| crystal | space group | functional | magnetic moment [μB/formula unit] |
|---|---|---|---|
| rhombohedral Li3CuF6 | R3 | BEEF-vdW | 2.0 |
| KSbS2 | R-3m | r2SCAN+rVV10 | 0.00 |
| monoclinic Mg10Si2Sb2Te3 | C2 | GGA-PBE | 0.00 |
| hexagonal Gd3CuAl3Ge2 | P-62m | r2SCAN meta-GGA | 0.00 |
| rhombohedral LiAu3Ga3 | R3m | r2SCAN meta-GGA | 0.00 |
| rhombohedral Ba2MgB6O12 | R-3 | r2SCAN+rVV10 | 0.00 |
| tetragonal Cs2CuHgCl6 | P42/mnm | r2SCAN+rVV10 | 0.00 |
| hexagonal PbTaSe2 | P-6m2 | r2SCAN+rVV10 | 0.00 |